Calculated properties

r2SCAN run on CdSnBr6 (R-3) finished: E_f = -0.80 eV atom⁻¹